Computed values

compound & space group & case & method & estimated depth of Ce³⁺'s 5d level below the conduction band [eV] \\
\hline
monoclinic BaMg$_2$GaAlN$_4$ & P2/m & - & PBEsol, at the ground state's structure & 0.39 \\
LaLuO3 & R-3 & site: La1 & PBEsol, at the ground state's structure & 0.59 \\
Y2Si2O7 & P21/m & - & PBEsol, at the ground state's structure & 0.44 \\